First-principles data

Ag₂TeBr₆ (space group R3̄) was studied in r2SCAN+rVV10, where its shear modulus equals 8 GPa and its Young's modulus equals 21 GPa. ScPt₇ (space group Fm3̄m) was studied in r²SCAN, where its shear modulus equals 71 GPa and its Young's modulus equals 193 GPa. Within r²SCAN, Y₂IrSi (space group P2₁/m) is found to have a shear modulus of 30.0 GPa, a Young's modulus of 81.5 GPa, a Poisson ratio of 0.36, a density of 7.47 g/cm³, a hydrostatic bulk modulus of 96.1 GPa and a universal anisotropy index of 0.67. Within r²SCAN, La2Rh3IrSi4 (space group P-4m2) is found to have a shear modulus of 59.3 GPa, a Young's modulus of 158 GPa, a Poisson ratio of 0.33, a density of 8.43 g/cm³, a hydrostatic bulk modulus of 156 GPa and a universal anisotropy index of 0.12. Within r²SCAN, La3ZrZn4 (space group P4/mmm) is found to have a shear modulus of 21.7 GPa, a Young's modulus of 57.8 GPa, a Poisson ratio of 0.33, a density of 6.63 g/cm³, a hydrostatic bulk modulus of 56.2 GPa and a universal anisotropy index of 2.8. Hf₄N₅ (space group I4/m) was studied in DFT-LDA, where its shear modulus equals 159 GPa and its Young's modulus equals 391 GPa. InAsSe (space group P1̄) was studied in r2SCAN+rVV10, where its shear modulus equals 15 GPa and its Young's modulus equals 39 GPa. Sb₈S₃ (space group R3̄m) was studied in r2SCAN+rVV10, where its shear modulus equals 23 GPa and its Young's modulus equals 57 GPa. cubic Laves phase HfW₂ was studied in r²SCAN, where its shear modulus equals 103 GPa and its Young's modulus equals 268 GPa. Within r2SCAN+rVV10, ScHfIrPtSb₂ (space group Pmm2) is found to have a shear modulus of 70 GPa and a Young's modulus of 182 GPa. Sn₅S₆ (space group C2/m) was studied in r2SCAN+rVV10, where its shear modulus equals 20.9 GPa, its Young's modulus equals 53.9 GPa, its Poisson ratio equals 0.29, its density equals 4.88 g/cm³, its hydrostatic bulk modulus equals 40.7 GPa and its universal anisotropy index equals 2.5. SrSiS₃ (space group C2/m) was studied in r²SCAN, where its shear modulus equals 18.4 GPa, its Young's modulus equals 47.5 GPa, its Poisson ratio equals 0.29, its density equals 2.98 g/cm³, its hydrostatic bulk modulus equals 34.8 GPa and its universal anisotropy index equals 1.0. Ba₂MgO₃ (space group C2/c) was studied in r²SCAN, where its shear modulus equals 36.1 GPa, its Young's modulus equals 93.7 GPa, its Poisson ratio equals 0.30, its density equals 5.43 g/cm³, its hydrostatic bulk modulus equals 75.8 GPa and its universal anisotropy index equals 0.47. Cd5TeSe4 (space group P3m1) was studied in r2SCAN+rVV10, where its shear modulus equals 14 GPa and its Young's modulus equals 38 GPa. ZnMnTi₂O₆ (space group R3) was studied in r2SCAN+U, where its shear modulus equals 65 GPa and its Young's modulus equals 175 GPa. Within r2SCAN+rVV10, NiTiTe₂ (space group Cmce) is found to have a shear modulus of 16 GPa and a Young's modulus of 42 GPa. Ca₃Al₂Sn₄ (space group C2/m) was studied in r²SCAN, where its shear modulus equals 21.5 GPa, its Young's modulus equals 55.5 GPa, its Poisson ratio equals 0.29, its density equals 4.43 g/cm³, its hydrostatic bulk modulus equals 42.9 GPa and its universal anisotropy index equals 1.2. CrPd4Cu (space group P4/mmm) was studied in r²SCAN, where its shear modulus equals 63.9 GPa, its Young's modulus equals 170 GPa, its Poisson ratio equals 0.33, its density equals 10.6 g/cm³, its hydrostatic bulk modulus equals 170 GPa and its universal anisotropy index equals 1.1. Measurements on Al(OH)3 (P21/c) find a density of 2420 kg/m³ (gibbsite, γ, 293 K). Measurements on Al(OH)3 (phase not stated) find a bulk modulus of 49 GPa. gibbsite aluminum hydroxide was studied in r2SCAN+rVV10, where its shear modulus equals 28.3 GPa, its Young's modulus equals 74.1 GPa, its Poisson ratio equals 0.31, its density equals 2.51 g/cm³, its hydrostatic bulk modulus equals 62.1 GPa and its universal anisotropy index equals 6.0. Within r²SCAN, Fe8Co2Si (space group C2/m) is found to have a shear modulus of 82.3 GPa, a Young's modulus of 214 GPa, a Poisson ratio of 0.30, a density of 7.80 g/cm³, a hydrostatic bulk modulus of 181 GPa and a universal anisotropy index of 2.1. Zr₅Sn₃N (space group P6₃/mcm) was studied in r²SCAN, where its shear modulus equals 75 GPa and its Young's modulus equals 188 GPa. lanthanum scandium gallium garnet (space group Ia3̄d) was studied in r²SCAN, where its shear modulus equals 74.7 GPa, its Young's modulus equals 193 GPa, its Poisson ratio equals 0.29, its density equals 5.67 g/cm³, its hydrostatic bulk modulus equals 152 GPa and its universal anisotropy index equals 0.03. Within r²SCAN, Sr₃Co₄Ga₄ (space group I4̄3m) is found to have a shear modulus of 37.6 GPa, a Young's modulus of 94.4 GPa, a Poisson ratio of 0.26, a density of 5.90 g/cm³, a hydrostatic bulk modulus of 64.4 GPa and a universal anisotropy index of 0.02. Measurements on ZnAl2S4 (wurtzite, P63mc) find a density of 2.63 g/cm³ (prepared at 1100 C, pycnometry). zinc thioaluminate (space group P4̄2m) was studied in r²SCAN, where its shear modulus equals 34.3 GPa, its Young's modulus equals 86.3 GPa, its Poisson ratio equals 0.26, its density equals 2.85 g/cm³, its hydrostatic bulk modulus equals 59.0 GPa and its universal anisotropy index equals 1.1.